DFT results

When NiCo$_3$Fe$_2$Mn$_2$ (P4/mmm, #123) is calculated with r2SCAN, the maximum on-site magnetic moment is 3.54 μB, the saturation magnetization is 2.35 T, the magnitude of the spin polarization at the Fermi level is 80 % and the lowest energy among non-FM spin configurations, referenced to FM is 58 meV per magnetic atom.
We ran r2SCAN+U on VNiK$_2$Br$_6$ (P2$_1$/c, #14) and found that its maximum on-site magnetic moment is 2.66 μB, its saturation magnetization is 0.21 T and its lowest energy among non-FM spin configurations, referenced to FM is 2 meV per magnetic atom.
We ran r2SCAN on ZnCu$_4$Zr$_2$ (R$\bar{3}$m, #166) (remark: the magnetic order is undecided) and found that its maximum on-site magnetic moment is 0.06 μB, its saturation magnetization is 0.03 T, its magnitude of the spin polarization at the Fermi level is 6 % and its lowest energy among non-FM spin configurations, referenced to FM is 1 meV per magnetic atom.
We ran r2SCAN+rVV10 on Mn$_3$ZnCa$_2$N$_4$ (P3m1, #156) and found that its maximum on-site magnetic moment is 3.65 μB, its saturation magnetization is 0.00 T, its magnitude of the spin polarization at the Fermi level is 17 % and its lowest energy among non-FM spin configurations, referenced to FM is -519.3 meV per magnetic atom.